r2SCAN predicts that AlF$_{6}$PbTl (space group Imma, #74) has a distance to the convex hull of 26 meV atom⁻¹, a cohesive energy (E$_{coh}$) of 4.53 eV per atom, a density of 6.31 g/cm³ and a ΔE$_{f}$ with SOC of -2.936 eV per atom.

r2SCAN+rVV10 gives K3HoY2Se6 (space group C2/m) (remark: 4f levels left out) a distance to the convex hull of 0.0 meV atom⁻¹ and a density of 4.55 g/cm³.

r2SCAN+U predicts that O$_{6}$Sr$_{2}$VZr (space group P$\bar{1}$, #2) has a distance to the convex hull of 21 meV atom⁻¹ and a density of 5.41 g/cm³.

r2SCAN+U gives Na2MnSiO4 (space group Pc) a distance to the convex hull of 0.0 meV atom⁻¹ and a density of 3.06 g/cm³.

r2SCAN+U predicts that CrO$_{6}$RbU (space group P2$_{1}$/c, #14) (remark: One compound that might be among its lowest competing phases, Rb2Cr2U2O17 (space group P2_1/c, with 92 atoms in its primitive cell), went uncalculated, so the energy above the hull may be too low) has a distance to the convex hull of 0.0 meV atom⁻¹.

r2SCAN gives Ce3Am2O10 (space group C2/m) a distance to the convex hull of 13 meV atom⁻¹, a cohesive energy (E$_{coh}$) of 6.45 eV per atom, a density of 8.90 g/cm³ and a ΔE$_{f}$ with SOC of -3.511 eV per atom.

r2SCAN gives Ti5PdIn4 (space group P4/mmm) a distance to the convex hull of 16 meV atom⁻¹, a cohesive energy (E$_{coh}$) of 4.02 eV per atom and a density of 7.29 g/cm³.

r2SCAN predicts that Bi$_{25}$O$_{40}$V (space group C2, #5) has a distance to the convex hull of 3 meV atom⁻¹, a cohesive energy (E$_{coh}$) of 4.02 eV per atom, a density of 9.00 g/cm³ and a ΔE$_{f}$ with SOC of -1.202 eV per atom.

r2SCAN predicts that Mg$_{5}$P$_{4}$Sr (space group P$\bar{3}$m1, #164) has a distance to the convex hull of 25 meV atom⁻¹, a cohesive energy (E$_{coh}$) of 3.35 eV per atom and a density of 2.60 g/cm³.

r2SCAN+U predicts that CaCrO$_{3}$ (space group P$\bar{1}$, #2) has a distance to the convex hull of 97 meV atom⁻¹ and a density of 4.00 g/cm³.

r2SCAN+rVV10 predicts that Au$_{3}$CsK$_{2}$P$_{2}$ (space group R$\bar{3}$m, #166) has a distance to the convex hull of 0.0 meV atom⁻¹, a cohesive energy (E$_{coh}$) of 3.22 eV per atom, a density of 6.61 g/cm³ and a ΔE$_{f}$ with SOC of -0.574 eV per atom.

r2SCAN+U gives CuMnNa$_{2}$O$_{4}$ (space group P2/m, #10) a distance to the convex hull of 76 meV atom⁻¹ and a density of 4.33 g/cm³.

r2SCAN+rVV10 gives C13H14N3O4P (space group C2) a distance to the convex hull of 148 meV atom⁻¹, a cohesive energy (E$_{coh}$) of 5.05 eV per atom and a density of 1.61 g/cm³.

r2SCAN gives Al$_{2}$B$_{2}$Na$_{2}$O$_{7}$ (space group Cc, #9) a distance to the convex hull of 7 meV atom⁻¹, a cohesive energy (E$_{coh}$) of 5.98 eV per atom and a density of 2.59 g/cm³. Experimentally, Al2B2Na2O7 (trigonal, P-31c) has a density of 2.532 g/cm³ (powder, calculated from X-ray cell, X-ray Rietveld refinement).

r2SCAN+rVV10 predicts that C$_{24}$H$_{24}$FeN$_{6}$O$_{2}$S$_{2}$ (space group P$\bar{1}$, #2) has a distance to the convex hull of 222 meV atom⁻¹, a cohesive energy (E$_{coh}$) of 4.94 eV per atom and a density of 1.59 g/cm³.

r2SCAN+rVV10 gives BiSc$_{2}$Se$_{6}$Tl$_{3}$ (space group C2/m, #12) a distance to the convex hull of 5 meV atom⁻¹, a cohesive energy (E$_{coh}$) of 3.99 eV per atom, a density of 7.11 g/cm³ and a ΔE$_{f}$ with SOC of -1.073 eV per atom.

r2SCAN+U gives F$_{2}$FeO$_{8}$P$_{2}$V (space group P$\bar{1}$, #2) a distance to the convex hull of 46 meV atom⁻¹ and a density of 3.33 g/cm³.

r2SCAN predicts that RbLi6(BO3)2F (space group Pnma) has a distance to the convex hull of 5 meV atom⁻¹, a cohesive energy (E$_{coh}$) of 5.00 eV per atom and a density of 2.56 g/cm³.

r2SCAN+rVV10 gives C$_{3}$H$_{7}$ClN$_{6}$ (space group C2/m, #12) a distance to the convex hull of 16 meV atom⁻¹, a cohesive energy (E$_{coh}$) of 4.43 eV per atom and a density of 1.67 g/cm³.

r2SCAN+rVV10 predicts that Al$_{2}$Sb$_{4}$Sr$_{3}$ (space group C2/c, #15) has a distance to the convex hull of 0.0 meV atom⁻¹, a cohesive energy (E$_{coh}$) of 3.62 eV per atom, a density of 4.58 g/cm³ and a ΔE$_{f}$ with SOC of -0.893 eV per atom.

r2SCAN+rVV10 gives La$_{2}$S$_{2}$Se (space group Cmc2$_{1}$, #36) a distance to the convex hull of 84 meV atom⁻¹, a cohesive energy (E$_{coh}$) of 5.87 eV per atom and a density of 5.41 g/cm³.

r2SCAN+rVV10 predicts that C$_{4}$H$_{5}$N$_{5}$O$_{2}$ (space group P2$_{1}$/c, #14) has a distance to the convex hull of 227 meV atom⁻¹, a cohesive energy (E$_{coh}$) of 4.76 eV per atom and a density of 1.68 g/cm³.

r2SCAN+U gives Co$_{2}$CuO$_{7}$Rb$_{4}$ (space group P$\bar{1}$, #2) a distance to the convex hull of 66 meV atom⁻¹ and a density of 3.86 g/cm³.

r2SCAN+rVV10 predicts that stannous pyrophosphate (space group C2/c, #15) has a distance to the convex hull of 41 meV atom⁻¹, a cohesive energy (E$_{coh}$) of 5.15 eV per atom, a density of 4.19 g/cm³ and a ΔE$_{f}$ with SOC of -2.053 eV per atom. As measured, Sn2P2O7 (phase not stated) has a density of 4.009 g/cm³ (amorphous powder).